Crystal  Symmetry  System  Functional  Remark  Result
ordered Ba0.5Sr0.5Ge2  Immm, No. 71  -  r²SCAN  -  Drude plasma energy ħΩ_p 4.61 eV; root mean square (RMS) electron velocity on the Fermi surface 7.51 ×10⁵ m/s; electrical resistivity times electron MFP 18.0 ×10⁻¹⁶ Ω m²; plasma frequency along the direction where it is lowest 2.80 eV; highest plasma frequency ωp in any direction 5.80 eV; best-axis ρλ 12.2 ×10⁻¹⁶ Ω m²
HgPb4Te5  I4/mmm, No. 139  -  PET-MAD-S 1.6 (machine-learned potential)  -  elastic stiffness c44 10.66 GPa; VRH Poisson's ratio 0.286
CoAgF6  P-1, No. 2  -  HSE06  -  theoretical lowest direct bandgap 2.33 eV
V2Ti4Sr5KN12  P4mm, No. 99  -  r²SCAN  -  theoretical energy band gap 0.0 eV
B2 AlPd  -  Ga-for-Pd substitution, dopant: Ga, 25%  r2SCAN+SOC  -  density of states N(E) averaged over approximately EF ± 0.4 eV 0.258 states/eV per atom
Al5Co6Si(010) surface  Cmmm, No. 65  terminated by Co2Al2 over Co2AlSi  r²SCAN  -  work function Φ 4.9 eV
monoclinic ZrO2  P21/c  Ti on Zr's site next to a vacancy of O  PBE0  -  pairing energy (Ti_Zr[+1] + V_O[+2] -> (Ti_Zr-V_O)[+3], energy cost of separating the pair) 0.35 eV; pairing energy (Ti_Zr[0] + V_O[+2] -> (Ti_Zr-V_O)[+2], energy cost of separating the pair) 0.51 eV; pairing energy (Ti_Zr[0] + V_O[+1] -> (Ti_Zr-V_O)[+1], energy cost of separating the pair) 1.00 eV; pairing energy (Ti_Zr[-1] + V_O[+1] -> (Ti_Zr-V_O)[0], energy cost of separating the pair) 0.53 eV; pairing energy (Ti_Zr[-1] + V_O[0] -> (Ti_Zr-V_O)[-1], energy cost of separating the pair) 0.14 eV
Mg5Sb4  Cmce, No. 64  -  r²SCAN  -  D(EF) with spin-orbit interaction 0.22 per eV per atom
Pt2SrAs2  P21/c, No. 14  -  r²SCAN  -  V/N 20 Å³ per atom
ordered Mg0.5Zn0.5S  Pna21, No. 33  -  r²SCAN  -  crystallographic density Dx 3.02 g/cm³; energy above the lowest-energy combination of other phases 23 meV per atom; cohesive energy Ec 3.58 eV/atom
Rh2NbHf3  P4/mmm, No. 123  -  PET-MAD-S 1.6 (machine-learned potential)  without LO-TO splitting  highest Γ-point phonon frequency 212 1/cm
ZnErAsO  P4/nmm, No. 129  -  r2SCAN+SOC  -  intrinsic carrier concentration at 900 K 2.8e+16 cm⁻³
ThOs2  Fd-3m  -  r²SCAN  -  shear modulus G 28.8 GPa; Young modulus 82.9 GPa; transverse contraction ratio 0.44; crystallographic density Dx 17.9 g/cm³; bulk modulus (K) 224 GPa; universal anisotropy factor AU 0.00
Cu3RbS2  C2/m, No. 12  -  r²SCAN  -  dimensionless Fröhlich coupling strength for electrons 0.986; polaron binding energy for electrons 18 meV; polaron mass for electrons 0.33 m₀; Fröhlich polaron coupling constant for holes 2.16; polaron binding energy for holes 40 meV; average energy of the polar longitudinal-optic modes 18 meV
C9H11CdClN6O  P-1, No. 2  -  r2SCAN+rVV10  -  conduction-band density-of-states effective mass 20 m₀; CB effective density of states at 300 K 2.2e+21 cm⁻³; gap to the next-higher conduction band 0.00 eV; hole effective mass mh* 30 m₀; hole DOS effective mass 9.8 m₀; effective DOS Nv (T = 300 K) 7.7e+20 cm⁻³
LaCa3Te4  Cmmm, No. 65  -  r2SCAN+rVV10  -  visible transmittance T_vis at a film thickness of 10 nm 88 %; bandwidth of hyperbolic dispersion 0.00 eV; mean imaginary dielectric constant ε₂ due to interband transitions at wavelengths of 800 to 2500 nm 0.89